Computed values

Calculations on Al₂GeBr₈ in C2/m with r²SCAN+rVV10 shifted to the HSE06 gap yield a direct absorption onset at α = 1 μm⁻¹ of 4.40 eV, a computed onset–gap separation (E_onset − E_gap) of 0.16 eV, a direct absorption onset at α = 10 μm⁻¹ of 4.43 eV, an α_direct at λ = 589 nm of 0.00 per μm and a limiting efficiency of a 0.5-micrometre-thick solar cell based on the direct absorption spectrum of 0.0 %.

Calculations on KSc(SeO₃)₂ in Pnma with r²SCAN shifted to the HSE06 gap yield a direct absorption onset at α = 1 μm⁻¹ of 5.71 eV, a computed onset–gap separation (E_onset − E_gap) of 0.33 eV, a direct absorption onset at α = 10 μm⁻¹ of 5.84 eV, an α_direct at λ = 589 nm of 0.00 per μm and a limiting efficiency of a 0.5-micrometre-thick solar cell based on the direct absorption spectrum of 0.0 %.